Simulation summary

formula; space group; functional; result
delafossite CuRhO2; No. 166; r2SCAN+U; "unit cell volume (hexagonal axes, Z = 3) 140.8 Å³; volume per atom 11.73 Å³"
CoNi; No. 187; EAM (force field); unit cell volume (2 atoms) 22.10 Å³
Sn2TiS2Se4; No. 164; rVV10; unit cell volume (Z = 1) 222.0 Å³
CuZnAuO4; Imma; r2SCAN; "volume of the unit cell 361.5 Å³; number of atoms in the cell 28"
AgCuTi; No. 156; r2SCAN; "unit cell volume 46.09 Å³; number of formula units Z 1"
BaIn2W2O8; No. 166; r2SCAN; "unit-cell volume (hexagonal axes) 789.8 Å³; number of atoms in the cell 39"
Sc2Au2SnSi; No. 6; r2SCAN; "cell volume V (24 atoms) 503.3 Å³; volume per atom 20.97 Å³"
Ta3WOs4B2; P4/mbm; PBE; cell volume (Z = 2) 279.2 Å³
ZrAl2Ge; No. 119; r2SCAN; "cell volume V 136.6 Å³; number of atoms in the cell 8"
Li4CuNBr2; No. 71; r2SCAN; unit-cell volume (16 atoms) 275.3 Å³
LiRhB; No. 70; r2SCAN; "volume of the unit cell 581.3 Å³; number of formula units Z 16"
ZnGa2SeTe3; No. 1; r2SCAN; cell volume V (Z = 1) 202.7 Å³
Ag2HgSnTeS3; No. 8; r2SCAN+rVV10; unit cell volume (16 atoms) 416.8 Å³
MoWCr10; No. 2; PET-OMat-S (machine-learned potential); "unit cell volume 148.6 Å³; number of formula units Z 1"
PdSn; P63/mmc; PBEsol; cell volume V (4 atoms) 78.99 Å³
KPbF2Br; No. 63; PET-MAD-S 1.6 (machine-learned potential); unit-cell volume (Z = 4) 457.0 Å³
MgCdZn4Te6; No. 156; SevenNet-l3i5 (machine-learned potential); "unit-cell volume 377.8 Å³; number of atoms in the cell 12"
SrRhSi6; No. 123; PBEsol; "cell volume V 135.7 Å³; number of atoms in the cell 8; volume per atom 16.96 Å³"
SrCaAg2Ga2; P-3m1; HSE06; "unit cell volume 146.8 Å³; number of formula units Z 1"
MgAl2; P-3m1; EAM (force field); "conventional cell volume 110.2 Å³; number of formula units Z 2"
CsRh2As2; No. 139; PBEsol; "unit cell volume (Z = 2) 230.9 Å³; volume per atom 23.09 Å³"
Y2Se3Br; Cmcm; rev-vdW-DF2; "cell volume 662.9 Å³; number of formula units Z 4"
CaSiTeO6; P312; HSEsol; volume of the unit cell (9 atoms) 104.0 Å³
Ni2Pt2GeSi3; Pm; r2SCAN; unit cell volume (8 atoms) 111.5 Å³